Computed values

Li2AgO2 (Immm)
functional: r2SCAN meta-GGA
E_form: -1.3 eV atom⁻¹

β-Ga2O3, Ti_i
functional: r2SCAN with HSE06 band edges
remark: further charges may be stable
transition level ε(+/0) measured down from the CBM: 0.03 eV

infinite-layer SrNiO2
functional: HSE06 hybrid DFT
remark: doubtful: it includes the strain energy of another functional's geometry
E_form: -2.0 eV atom⁻¹

CdZnTe2 (Cm), Te on Cd's site, site 2a at 0.24 0 0.74
functional: r2SCAN+rVV10 with HSE06 band edges
remark: further charges may be stable
300 K emission peak width (FWHM) for capture of a VBM hole by the -2 charge state: 0.29 eV

Mg7Ni2Cu2 (C2/m)
functional: r2SCAN meta-GGA
Ni 3d PDOS per atom integrated over occupied states: 9.1
normalized first moment of the occupied Ni 3d projected density of states about EF: -1.37 eV
Cu 3d PDOS per atom integrated over occupied states: 9.8
normalized first moment of the occupied Cu 3d projected density of states about EF: -3.21 eV

FrLiHgS2 (I-4m2), +1.5% shear strain between [110] and [001]
functional: r2SCAN meta-GGA
mean distance to the closest neighbouring atom: 2.802 Å
minimum first-shell coordination distance d_min of Hg: 2.581 Å
largest Hg–ligand distance in the first coordination shell: 2.581 Å

YNiP (P-6m2)
functional: r2SCAN meta-GGA
modulus of rigidity (G): 72.0 GPa
E-modulus: 183 GPa
lateral contraction ratio ν: 0.27
theoretical density: 5.85 g cm⁻³
bulk modulus: 130 GPa
universal anisotropic index: 0.10

FeNi15Ge4 (P4/mmm)
functional: r2SCAN meta-GGA
bulk resistivity times mean free path along the axis where the product is largest: 57.0 ×10⁻¹⁶ Ω m²
transport spin polarization Pt: 55 %